Formula, Space group, Theory, Result
CaPt3Sn2, P6/mmm, r²SCAN, field gradient Vzz (Sn) -16.6 ×10²¹ V/m²; field gradient's asymmetry (Sn) 0.00
InSe, Pnnm, r²SCAN+rVV10, field gradient Vzz (In) -15.8 ×10²¹ V/m²; field gradient's asymmetry (In) 0.18; quadrupole coupling size (In) 295 MHz; highest NQR line (In) 49.0 MHz; field gradient Vzz (Se) -9.83 ×10²¹ V/m²; field gradient's asymmetry (Se) 0.80
CdCuO4V, Cmcm, r²SCAN, field gradient Vzz (Cu) -6.13 ×10²¹ V/m²; field gradient's asymmetry (Cu) 0.70; quadrupole coupling size (Cu) 32.6 MHz; highest NQR line (Cu) 17.6 MHz; field gradient Vzz (Cd) 3.39 ×10²¹ V/m²; field gradient's asymmetry (Cd) 0.39
CdLaRbTe3, Cmcm, r²SCAN+rVV10, field gradient Vzz (Rb) 0.63 ×10²¹ V/m²; field gradient's asymmetry (Rb) 0.42; quadrupole coupling size (Rb) 2.05 MHz; highest NQR line (Rb) 1.05 MHz; field gradient Vzz (La) 5.00 ×10²¹ V/m²; field gradient's asymmetry (La) 0.14
K2BaThTe4, P2/m, r²SCAN+rVV10, field gradient Vzz (Ba) 4.31 ×10²¹ V/m²; field gradient's asymmetry (Ba) 0.85; quadrupole coupling size (Ba) 24.6 MHz; highest NQR line (Ba) 13.7 MHz; field gradient Vzz (Th) -15.8 ×10²¹ V/m²; field gradient's asymmetry (Th) 0.61
Sc2PdIn, P4/mmm, r²SCAN, field gradient Vzz (Sc) 0.50 ×10²¹ V/m²; field gradient's asymmetry (Sc) 0.00; quadrupole coupling size (Sc) 2.67 MHz; highest NQR line (Sc) 0.572 MHz; field gradient Vzz (Pd) 1.72 ×10²¹ V/m²; field gradient's asymmetry (Pd) 0.00
Ti4Co2In5, P2/m, r²SCAN, field gradient Vzz (Co) 6.36 ×10²¹ V/m²; field gradient's asymmetry (Co) 0.54; quadrupole coupling size (Co) 64.6 MHz; highest NQR line (Co) 13.4 MHz
AgPS4Zn, I-4, r²SCAN, field gradient Vzz (P) 0.15 ×10²¹ V/m²; field gradient's asymmetry (P) 0.00; field gradient Vzz (S) 17.9 ×10²¹ V/m²; field gradient's asymmetry (S) 0.41; quadrupole coupling size (S) 30.0 MHz; highest NQR line (S) 15.4 MHz